Computed values

compound	space group	system	functional	remark	result	measured
BGGSe	P1, no. 1	-	HSE06	-	calculated direct gap Eg^dir 2.88 eV; calculated Eg^SOC 2.70 eV	BaGa2GeSe6 (trigonal, R3): band gap 2.22 eV
La2CrAlO6	P4/mmm	-	WC	not the ground state; doubtful: it includes the strain energy of another functional's geometry	ΔHf -3.1 eV atom⁻¹	-
TiAg₂In	P4mm, no. 99	-	PET-OMAD-S (machine-learned potential)	-	ΔHf -0.1 eV atom⁻¹	-
K₂MgH₄	I4/mmm, no. 139	(0 0 1) surface plane, slab thickness = 6.7 Å	r2SCAN	-	surface energy per unit area 0.1 J m⁻²	-
HfZrO	P3m1, no. 156	-	r2SCAN	-	L* value 76; a* (CIELAB colour) 0.00; b* 3; CIELAB chroma C* 3	-
Ti2TaRuAl4	Pmm2	-	PBEsol	-	DOS near EF (about ±0.4 eV) 0.683 states/eV per atom	-
magnesioferrite (magnesium ferrite)	-	-	r2SCAN+U	-	largest spin magnetic moment in an atom-centered sphere 4.03 μ_B; energy of the most stable non-altermagnetic spin configuration with respect to the most stable altermagnetic one -15 meV per magnetic atom	ordered moment 3.89 μB (spinel, for Fe, Fe3+ on tetrahedral A site, 14 mol% Mg on A sites, neutron diffraction)
ZnIn₂SSe₃	P1, no. 1	neutral point defect V_S, 35-atom simulation cell, with respect to the elemental phases	optB88-vdW	doubtful: it includes the strain energy of another functional's geometry	E_form 2.2 eV	-
TlInF3	I4/mmm	(101) surface, 12.7 Å film	HISS	doubtful	E_vac − EF 4.3 eV	-
perovskite strontium tantalum oxynitride	-	-	a search for surface states (r2SCAN)	the crystal distorts in a learned potential	calculated extension of empty surface states into the gap from the conduction band edge 0.00 eV; calculated energy by which filled surface states extend into the bandgap 0.00 eV; calculated energy range of the band gap covered by surface states 0.00 eV	-
CaMgCu₂Ga₂	P3̄m1, no. 164	-	r2SCAN	-	real relative permittivity (n² − k²) at 633 nm -9.2; imaginary part of the relative permittivity at 633 nm 18	-
Sc₂Mg₂Rh	I4/mmm, no. 139	-	r2SCAN	-	real relative permittivity (n² − k²) at 633 nm -6.1; imaginary part of the relative permittivity at 633 nm 17	-
CuSnSbSe₃	P2₁/m, no. 11	-	r2SCAN+rVV10	has imaginary modes; without LO-TO splitting	highest Γ-point phonon frequency 183 cm^-1	-
LaYPt₂Si₂	P3̄m1, no. 164	-	r2SCAN	-	ΔHf -1.2 eV atom⁻¹	-
Zr₅Sn₃Se	P6₃/mcm, no. 193	-	r2SCAN	-	R(450 nm) 45 %; R(550 nm) 44 %; R(633 nm) 50 %; R(650 nm) 50 %	-
Nb2VO6	P42/mnm	(001) surface, ending in half a plane of VO2 over NbO2, from the bulk band edges	HSE06	-	surface ionization potential (IP) 3.9 eV	-
Ag₂Pt₂O₇	Fd3̄m, no. 227	-	r2SCAN	-	Bader partial charge averaged over Ag sites 1.10 e; Bader partial charge averaged over Pt sites 1.84 e; Bader partial charge averaged over O sites -0.84 e	-
SnZnS₂	-	ultrathin sheet, two monolayers in the same orientation, sulfur above sulfur	r2SCAN+rVV10	doubtful	E_vac − EF 3.3 eV	-
SiO₂(110) (I4̄2d) on a Sn₂S₃(001) (Pnma) substrate	-	-	r2SCAN+rVV10	-	shortest interatomic distance across the interface 2.08 angstrom	-
Li₂CdSnS₄	Pmn2₁, no. 31	-	HSE06	-	ΔHf -1.0 eV atom⁻¹	-
In2AlF5	C2/c	-	r2SCAN+rVV10	-	energy above the hull (EAH) 42 meV/atom; cohesive energy 4.54 eV atom⁻¹; mass per unit volume 4.88 g cm⁻³	-
La₃Bi₂Sb	Immm, no. 71	-	r2SCAN+rVV10	-	volume-normalised absorption cross-section of a small spherical particle in water over 400–700 nm 11 μm²/μm³; volume-normalised absorption cross-section of a small spherical particle in water over 700–1350 nm 4.7 μm²/μm³	-
FeCo4Pt5	Pmmm	-	HSE06	-	DOS near EF (about ±0.2 eV) 0.377 states/eV per atom; spin polarization around the Fermi energy -37.64 %; largest on-site spin moment 3.603 μ_B	-
YAg₅S₄	Immm, no. 71	-	r2SCAN	-	zz component of the Y electric-field-gradient tensor in its principal axis system 1.99 ×10²¹ V/m²; quadrupole asymmetry parameter for yttrium 0.59	-
C₄H₂₁NO₆	P2₁/m, no. 11	-	r2SCAN+rVV10	-	bulk modulus B 16 GPa	-
NaCuSe	P4/nmm	holes	r2SCAN + SOC	The undoped crystal's own electrons and holes change the coefficient by 10 μV/K or more up to 10¹⁸ per cm³ at 600 K and up to 10¹⁹ at 900 K, and the second set's often at heavier doping and lower temperature too. Those values, of which some even have their sign reversed, hang on the gap, and on giving electrons and holes the same relaxation time. r2SCAN usually makes a gap too narrow. HSE06 gives these bands a gap of 1.16 eV	(S²σ/τ)_max at T = 300 K 15 ×10¹⁰ W/(m K² s); (S²σ/τ)_max at T = 600 K 39 ×10¹⁰ W/(m K² s); (S²σ/τ)_max at T = 900 K 59 ×10¹⁰ W/(m K² s)	-
La₂SiO₅(100) (P2₁/c)/Ca₂ZnN₂(001) (I4/mmm) junction	-	-	r2SCAN+rVV10 with HSE06 band edges	-	valence band discontinuity ΔEv (positive if higher in La₂SiO₅) -3.33 eV; conduction band discontinuity ΔEc (positive if higher in La₂SiO₅) 1.31 eV	-
Ag₂GeTeS₂	Imm2, no. 44	point defect S_Ge	r2SCAN+rVV10 with HSE06 band edges	-	E(+/0) - E_VBM 0.04 eV; E_CBM - E(+/0) 0.94 eV; E(0/-) - E_VBM 0.83 eV; E_CBM - E(0/-) 0.16 eV	-
ScBiSb2Se6	Cm	sheet, 1 layer	HISS	doubtful	surface electron affinity 4.3 eV	-
a-O-In-Ga-Zn (14.3 at.% In, 14.3 at.% Ga and 14.3 at.% Zn, balance O)	-	point defect Al_Ga, averaged over sites	HSE06	this method failed its lab check; a learned potential made the glass	E(+/0) - E_VBM 0.38 eV; E_CBM - E(+/0) 2.31 eV	-
CsNaPtBi₂	Cmcm, no. 63	-	r2SCAN shifted to the HSE06 gap + SOC	-	calculated absorption onset relative to the band gap 0.20 eV; direct optical absorption onset E_onset at 10 μm⁻¹ 1.20 eV; α at 589 nm (direct transitions only) 49 per μm; η_max of an ideal 0.5 μm thick solar cell (direct transitions only) 22.2 %	-
ScAlSe₃	Ama2, no. 40	electrons in the conduction band	r2SCAN + SOC	-	Seebeck coefficient at 300 K and a carrier concentration of 1e+18 cm⁻³ -592 uV/K; Seebeck coefficient at 300 K and a carrier concentration of 1e+19 cm⁻³ -394 uV/K; Seebeck coefficient at 300 K and a carrier concentration of 1e+20 cm⁻³ -201 uV/K; Seebeck coefficient at 300 K and a carrier concentration of 1e+21 cm⁻³ -78 uV/K	-